DFT results

CrPd15Cu4 (space group #123) was studied in r2SCAN meta-GGA, where its electrons per atom (filled shells, Cr 3d) equals 4.8, its band centre from the Fermi level (filled shells, Cr 3d) equals -1.81 eV, its electrons per atom (filled shells, Pd 4d) equals 9.3, its band centre from the Fermi level (filled shells, Pd 4d) equals -2.70 eV, its electrons per atom (filled shells, Cu 3d) equals 9.8 and its band centre from the Fermi level (filled shells, Cu 3d) equals -2.03 eV.
C12H15CuN3O5 (space group #2) was studied in r²SCAN+rVV10, where its electrons per atom (filled shells, C 2p) equals 2.5, its band centre from the valence band top (filled shells, C 2p) equals -5.81 eV, its electrons per atom (filled shells, O 2p) equals 4.7 and its band centre from the valence band top (filled shells, O 2p) equals -4.23 eV.
BaAgInSe3 (space group #11) was studied in r²SCAN+rVV10, where its electrons per atom (filled shells, In 5p) equals 1.6, its electrons per atom (filled shells, Se 4p) equals 4.9 and its band centre from the valence band top (filled shells, Se 4p) equals -2.34 eV.
WMoSeS3 (space group #187) was studied in r²SCAN+rVV10, where its electrons per atom (filled shells, W 5d) equals 4.9, its electrons per atom (filled shells, Mo 4d) equals 5.2, its band centre from the valence band top (filled shells, Mo 4d) equals -3.35 eV, its electrons per atom (filled shells, Se 4p) equals 4.2, its band centre from the valence band top (filled shells, Se 4p) equals -3.41 eV and its electrons per atom (filled shells, S 3p) equals 4.3.
YNb2O5N (space group #1) was studied in r2SCAN meta-GGA, where its electrons per atom (filled shells, Y 4d) equals 1.1, its band centre from the valence band top (filled shells, Y 4d) equals -3.39 eV, its electrons per atom (filled shells, Nb 4d) equals 2.6, its band centre from the valence band top (filled shells, Nb 4d) equals -3.92 eV, its electrons per atom (filled shells, O 2p) equals 4.9 and its band centre from the valence band top (filled shells, O 2p) equals -3.08 eV.
ScHf2Co4Si4 (space group #71) was studied in r2SCAN meta-GGA, where its electrons per atom (filled shells, Sc 3d) equals 2.0, its band centre from the Fermi level (filled shells, Sc 3d) equals -2.25 eV, its electrons per atom (filled shells, Hf 5d) equals 3.2, its band centre from the Fermi level (filled shells, Hf 5d) equals -3.06 eV, its electrons per atom (filled shells, Co 3d) equals 8.0 and its band centre from the Fermi level (filled shells, Co 3d) equals -1.95 eV.
IrCuSn4 (space group I4/mcm) was studied in r2SCAN meta-GGA, where its electrons per atom (filled shells, Ir 5d) equals 8.2, its band centre from the Fermi level (filled shells, Ir 5d) equals -3.55 eV, its electrons per atom (filled shells, Cu 3d) equals 9.8, its band centre from the Fermi level (filled shells, Cu 3d) equals -3.32 eV, its electrons per atom (filled shells, Sn 5s) equals 1.5 and its band centre from the Fermi level (filled shells, Sn 5s) equals -7.76 eV.
Zr3NiIr2InGa2 (space group Amm2) was studied in r2SCAN meta-GGA, where its electrons per atom (filled shells, Zr 4d) equals 3.0, its band centre from the Fermi level (filled shells, Zr 4d) equals -2.66 eV, its electrons per atom (filled shells, Ni 3d) equals 8.9, its band centre from the Fermi level (filled shells, Ni 3d) equals -1.99 eV, its electrons per atom (filled shells, Ir 5d) equals 8.0 and its band centre from the Fermi level (filled shells, Ir 5d) equals -3.13 eV.
NbPt14Zn (space group #123) was studied in r2SCAN meta-GGA, where its electrons per atom (filled shells, Nb 4d) equals 4.0, its band centre from the Fermi level (filled shells, Nb 4d) equals -3.80 eV, its electrons per atom (filled shells, Pt 5d) equals 9.0, its band centre from the Fermi level (filled shells, Pt 5d) equals -3.43 eV, its electrons per atom (filled shells, Zn 3d) equals 10 and its band centre from the Fermi level (filled shells, Zn 3d) equals -7.17 eV.
Within r²SCAN+rVV10, La5Sn2Te2 (space group #64) is found to have an electrons per atom (filled shells, Sn 5p) of 2.8, a band centre from the Fermi level (filled shells, Sn 5p) of -1.88 eV, an electrons per atom (filled shells, Te 5s) of 1.6, a band centre from the Fermi level (filled shells, Te 5s) of -12.05 eV, an electrons per atom (filled shells, Te 5p) of 4.4 and a band centre from the Fermi level (filled shells, Te 5p) of -3.86 eV.
Within r2SCAN meta-GGA, CaLa2Pd4Sb3 (space group P-4m2) is found to have an electrons per atom (filled shells, Sb 5s) of 1.5, a band centre from the Fermi level (filled shells, Sb 5s) of -9.95 eV, an electrons per atom (filled shells, Sb 5p) of 3.7 and a band centre from the Fermi level (filled shells, Sb 5p) of -3.20 eV.
Within r2SCAN meta-GGA, Na2ZnGeO4 (space group #7) is found to have an electrons per atom (filled shells, Zn 3d) of 9.9, a band centre from the valence band top (filled shells, Zn 3d) of -3.73 eV, an electrons per atom (filled shells, Ge 4s) of 0.5, a band centre from the valence band top (filled shells, Ge 4s) of -6.54 eV, an electrons per atom (filled shells, Ge 4p) of 1.0 and a band centre from the valence band top (filled shells, Ge 4p) of -3.43 eV.
Within r2SCAN meta-GGA, monazite lanthanum(III) phosphate is found to have an electrons per atom (filled shells, O 2p) of 4.9 and a band centre from the valence band top (filled shells, O 2p) of -2.44 eV.
Zr2Ti4C3As3 (space group #15) was studied in r2SCAN meta-GGA, where its electrons per atom (filled shells, Zr 4d) equals 3.0, its electrons per atom (filled shells, Ti 3d) equals 2.8, its band centre from the Fermi level (filled shells, Ti 3d) equals -2.50 eV, its electrons per atom (filled shells, C 2p) equals 3.4, its band centre from the Fermi level (filled shells, C 2p) equals -3.25 eV and its electrons per atom (filled shells, As 4s) equals 1.6.
Within r2SCAN meta-GGA, LaPtSi (space group P-6m2) is found to have an electrons per atom (filled shells, La 5d) of 2.0, a band centre from the Fermi level (filled shells, La 5d) of -2.54 eV, an electrons per atom (filled shells, La 4f) of 0.2, a band centre from the Fermi level (filled shells, La 4f) of -1.81 eV, an electrons per atom (filled shells, Pt 5d) of 9.0 and a band centre from the Fermi level (filled shells, Pt 5d) of -3.67 eV.
C6H6N2O2 (space group P21/c) was studied in r²SCAN+rVV10, where its electrons per atom (filled shells, C 2p) equals 2.5, its band centre from the valence band top (filled shells, C 2p) equals -5.43 eV, its electrons per atom (filled shells, H 1s) equals 0.6, its band centre from the valence band top (filled shells, H 1s) equals -6.89 eV, its electrons per atom (filled shells, O 2p) equals 4.7 and its band centre from the valence band top (filled shells, O 2p) equals -2.86 eV.
Within r2SCAN meta-GGA, YCuAuSi2 (space group #119) is found to have an electrons per atom (filled shells, Y 4d) of 2.3, a band centre from the Fermi level (filled shells, Y 4d) of -3.01 eV, an electrons per atom (filled shells, Cu 3d) of 9.7, a band centre from the Fermi level (filled shells, Cu 3d) of -3.63 eV, an electrons per atom (filled shells, Au 5d) of 9.5 and a band centre from the Fermi level (filled shells, Au 5d) of -6.21 eV.
AgMnIn4S8 (space group #160) was studied in r2SCAN meta-GGA, where its electrons per atom (filled shells, Ag 4d) equals 9.7, its band centre from the Fermi level (filled shells, Ag 4d) equals -3.53 eV, its electrons per atom (filled shells, Mn 3d) equals 5.2, its band centre from the Fermi level (filled shells, Mn 3d) equals -3.47 eV, its electrons per atom (filled shells, In 5s) equals 0.9 and its band centre from the Fermi level (filled shells, In 5s) equals -6.81 eV.
Within r²SCAN+U, AgPbPuO5 (space group #15) is found to have an electrons per atom (filled shells, Pu 6d) of 1.7, a band centre from the valence band top (filled shells, Pu 6d) of -4.19 eV, an electrons per atom (filled shells, Pu 5f) of 4.8, a band centre from the valence band top (filled shells, Pu 5f) of -2.40 eV, an electrons per atom (filled shells, O 2p) of 4.5 and a band centre from the valence band top (filled shells, O 2p) of -2.95 eV.
Rb2PuF5 (space group #62) was studied in r²SCAN+U, where its electrons per atom (filled shells, F 2p) equals 5.6 and its band centre from the valence band top (filled shells, F 2p) equals -4.94 eV.
C5H6AgClN2O4 (space group #2) was studied in r²SCAN+rVV10, where its electrons per atom (filled shells, N 2p) equals 3.9, its band centre from the valence band top (filled shells, N 2p) equals -5.92 eV, its electrons per atom (filled shells, H 1s) equals 0.6, its band centre from the valence band top (filled shells, H 1s) equals -7.03 eV, its electrons per atom (filled shells, Cl 3p) equals 1.4 and its band centre from the valence band top (filled shells, Cl 3p) equals -8.80 eV.
NdCrS3 (space group #62) was studied in r2SCAN meta-GGA, where its electrons per atom (filled shells, Nd 5d) equals 1.8, its electrons per atom (filled shells, Cr 3d) equals 4.7, its band centre from the valence band top (filled shells, Cr 3d) equals -2.53 eV, its electrons per atom (filled shells, S 3p) equals 4.7 and its band centre from the valence band top (filled shells, S 3p) equals -3.20 eV.
Within r²SCAN+rVV10, Ba2CaSe3 (space group #70) is found to have an electrons per atom (filled shells, Ba 5p) of 6.0, a band centre from the valence band top (filled shells, Ba 5p) of -11.97 eV, an electrons per atom (filled shells, Se 4p) of 5.4 and a band centre from the valence band top (filled shells, Se 4p) of -1.05 eV.
Ti3Ni2Pd2As4 (space group #6) was studied in r2SCAN meta-GGA, where its electrons per atom (filled shells, As 4s) equals 1.6, its band centre from the Fermi level (filled shells, As 4s) equals -12.19 eV, its electrons per atom (filled shells, As 4p) equals 3.8 and its band centre from the Fermi level (filled shells, As 4p) equals -4.36 eV.
Mg4In15Sn (space group #123) was studied in r2SCAN meta-GGA, where its electrons per atom (filled shells, Sn 5p) equals 2.2 and its band centre from the Fermi level (filled shells, Sn 5p) equals -3.21 eV.
Within r2SCAN meta-GGA, ZnPtF5 (space group C2/c) is found to have an electrons per atom (filled shells, Zn 3d) of 9.9, a band centre from the valence band top (filled shells, Zn 3d) of -5.01 eV, an electrons per atom (filled shells, Pt 5d) of 7.8, a band centre from the valence band top (filled shells, Pt 5d) of -2.63 eV, an electrons per atom (filled shells, F 2p) of 5.6 and a band centre from the valence band top (filled shells, F 2p) of -4.72 eV.
Within r²SCAN+rVV10, La4S2Br3 (space group P-3m1) is found to have an electrons per atom (filled shells, La 5d) of 2.1, a band centre from the Fermi level (filled shells, La 5d) of -3.26 eV, an electrons per atom (filled shells, La 4f) of 0.2, a band centre from the Fermi level (filled shells, La 4f) of -2.45 eV, an electrons per atom (filled shells, S 3p) of 4.3 and a band centre from the Fermi level (filled shells, S 3p) of -4.97 eV.
Within r2SCAN meta-GGA, CrNi14Ga (space group #123) is found to have an electrons per atom (filled shells, Ga 4p) of 2.7 and a band centre from the Fermi level (filled shells, Ga 4p) of -4.48 eV.
Within r²SCAN+rVV10, C26H30N2NiO4P2S4 (space group #2) is found to have an electrons per atom (filled shells, S 3p) of 4.6 and a band centre from the valence band top (filled shells, S 3p) of -2.23 eV.
Within r2SCAN meta-GGA, Cu2Ti3O8 (space group #12) is found to have an electrons per atom (filled shells, Cu 3d) of 9.2, a band centre from the valence band top (filled shells, Cu 3d) of -1.99 eV, an electrons per atom (filled shells, Ti 3d) of 2.0, a band centre from the valence band top (filled shells, Ti 3d) of -3.84 eV, an electrons per atom (filled shells, O 2p) of 4.9 and a band centre from the valence band top (filled shells, O 2p) of -3.27 eV.
Within r²SCAN+U, BiMnF5 (space group #15) is found to have an electrons per atom (filled shells, F 2p) of 5.7 and a band centre from the valence band top (filled shells, F 2p) of -4.12 eV.
Within r²SCAN+U, CrSO4·3H2O (space group #9) is found to have an electrons per atom (filled shells, Cr 3d) of 4.4, a band centre from the valence band top (filled shells, Cr 3d) of -1.60 eV, an electrons per atom (filled shells, H 1s) of 0.4, a band centre from the valence band top (filled shells, H 1s) of -9.73 eV, an electrons per atom (filled shells, S 3p) of 1.2 and a band centre from the valence band top (filled shells, S 3p) of -8.53 eV.